First-principles data

compound & space group & functional & calculated smallest direct band-gap energy E$_g$,dir [eV] \\
\hline
Tl$_3$BrCl$_2$ & P-3m1, no. 164 & hybrid DFT (HSE06) & 2.61 \\
thallium tetrachloroaurate (TlAuCl$_4$) & C2/c, no. 15 & hybrid DFT (HSE06) & 1.92 \\